Calculated properties

Within DFT-PBE, KInTe2 [#122] is found to have a total magnetic moment of 0.00 μB/formula unit.

Within DFT-r2SCAN, Li3SCl [#160] is found to have a net magnetic moment of 0.00 μB per formula unit.

Eu(TeO3)I [P21/c] was studied in r2SCAN+rVV10, where its total spin moment equals 6.0 μB per formula unit.

Within DFT-r2SCAN, TlBa2AgTe4 [#121] is found to have a net magnetic moment of 0.00 μB per formula unit.

Ba2GaAs2I [#115] was studied in DFT-r2SCAN, where its total magnetic moment per formula unit equals 0.00 μB.

Within DFT-r2SCAN, GdFe3Al2 [P6/mmm] is found to have a total spin moment of 1.4 μB/formula unit.

Pd2HgH2 [#139] was studied in DFT-r2SCAN, where its magnetic moment equals 0.00 μB/formula unit.

Within r2SCAN+rVV10, TiSnO3 [#162] is found to have a total spin moment of 0.00 μB/formula unit.

Mn3CuIn4 [#139] was studied in DFT-PBEsol (remark: not the ground state), where its total spin moment per formula unit equals 8.85 μB.

Within PBEsol+SOC, Heusler MnCo2Si [#225] is found to have a net moment per formula unit of 5.00 μB.

Within r2SCAN+U, BaMoF5 [#15] is found to have a net moment of 0.00 μB per formula unit.

Within r2SCAN+rVV10, LiY2Ru2I3 [P21/m] is found to have a magnetic moment of 0.00 μB per formula unit.

Within DFT-HSE06, CdAs2 [I4122] is found to have a total magnetic moment per formula unit of 0.00 μB.

Ge15VTe8Se8 [#1] was studied in DFT-r2SCAN, where its total spin moment per formula unit equals 0.00 μB.

Cs3K4I [#166] was studied in DFT-r2SCAN, where its net moment equals 0.00 μB/formula unit.

δ′-Ti2N [I41/amd] was studied in DFT-r2SCAN, where its net moment equals 0.00 μB per formula unit.